## BaSrSnTiO6 (space group F-43m)
GGA-PBEsol results
conventional cell volume: 517.8 Å³
number of atoms in the cell: 40

## Lu2FeAl3 (space group R-3m)
PET-OMat-S (machine-learned potential) results
volume of the unit cell (hexagonal axes, Z = 3): 327.9 Å³